Calculated properties

1. Ac2MgMnO6 (Fm-3m): hybrid DFT (HSE06) computed band-gap energy 3.88 eV
2. CeCoGeH (P4/nmm): DFT (r2SCAN) Ge quadrupolar coupling constant C_Q (absolute value) 20.6 MHz, highest nuclear quadrupole resonance frequency of germanium 3.42 MHz, principal component of the electric field gradient at the hydrogen site -0.07 ×10²¹ V/m², EFG asymmetry (H) 0.27, H quadrupolar coupling constant C_Q (absolute value) 0.0047 MHz, highest nuclear quadrupole resonance frequency of hydrogen 0.0039 MHz
3. Ti2PdFeZn2In2 (P-4m2): DFT (PBEsol) D(E) averaged from about 0.2 eV below to about 0.2 eV above E_F 0.381 states/eV per atom, spin polarization near the Fermi level -33.94 %, G_VRH 31.63 GPa, isotropic Young's modulus in the Voigt–Reuss–Hill (VRH) scheme 87.64 GPa, C11 204.5 GPa, C12 53.93 GPa
4. MoNi4Pt3 (I4/mmm): DFT (r2SCAN) worst-axis ρ_0λ 13.0 ×10⁻¹⁶ Ω m²
5. NbCo2Pb (Fm-3m): hybrid DFT (HSE06) magnetic moment 0.75 μB/atom
6. BaLaPt2 (P4/mmm): DFT (r2SCAN) interband ε_2 at 3 eV 14, interband ε_2 at 5 eV 9.5
7. Sc2SbTe (P6_3/mmc): r²SCAN+rVV10 r.m.s. amplitude of thermal vibration of Sc along the c-axis at T = 298 K 0.088 Å, Sc RMS displacement ⊥ c at 298 K 0.098 Å, r.m.s. amplitude of thermal vibration of Sb along the c-axis at T = 298 K 0.088 Å, Sb RMS displacement ⊥ c at 298 K 0.084 Å, r.m.s. amplitude of thermal vibration of Te along the c-axis at T = 298 K 0.083 Å, Te RMS displacement ⊥ c at 298 K 0.084 Å
8. VAs2O7 (P21): r²SCAN+U and HSE06 largest ω_LO among the polar modes 985 1/cm